PBEsol predicts that Pb5SnSe3S3 (P4/mmm) has a conventional cell volume (12 atoms) of 320.7 Å³. MS-PBEl gives MgYCuAsP (No. 8) a conventional cell volume (20 atoms) of 400.3 Å³ and a volume per atom of 20.02 Å³. r2SCAN predicts that La2SnTe (R-3m) has a conventional cell volume (hexagonal axes, 12 atoms) of 427.4 Å³. PBEsol predicts that AlGa4P3As2 (No. 160) has a conventional cell volume (hexagonal axes) of 634.7 Å³ and a number of formula units Z of 3. r2SCAN gives Au2InAlSSe3 (No. 1) a conventional cell volume of 204.4 Å³ and a number of formula units Z of 1. r2SCAN gives TlScS2 (No. 166) a conventional cell volume (hexagonal axes, 12 atoms) of 279.2 Å³. SevenNet-l3i5 (machine-learned potential) gives heptascandium decachloride (Sc7Cl10) (No. 12) a conventional cell volume (34 atoms) of 894.7 Å³. r2SCAN predicts that AlTiVO4 (No. 74) has a conventional cell volume (28 atoms) of 286.2 Å³. PBEsol predicts that MoNiCuAl (No. 99) has a conventional cell volume of 50.43 Å³ and a number of formula units Z of 1. PBEsol gives Ba2PdTe4 (No. 71) a conventional cell volume (Z = 2) of 499.5 Å³ and a volume per atom of 35.68 Å³. r2SCAN+rVV10 gives C10H10At2N2Pd (C2/m) a conventional cell volume of 656.6 Å³ and a number of atoms in the cell of 50. r2SCAN predicts that Y3Rh2Sb3 (No. 12) has a conventional cell volume (32 atoms) of 757.8 Å³. r2SCAN gives NaTi2W2N5 (No. 166) a conventional cell volume (hexagonal axes, Z = 3) of 303.6 Å³. SevenNet-0 (machine-learned potential) gives SrLa3Bi2 (No. 71) a conventional cell volume (Z = 2) of 427.3 Å³. PBE gives Ca2SbVO6 (No. 87) a conventional cell volume (Z = 2) of 241.6 Å³ and a volume per atom of 12.08 Å³. r2SCAN predicts that TaRhGa (No. 189) has a conventional cell volume (Z = 3) of 136.8 Å³.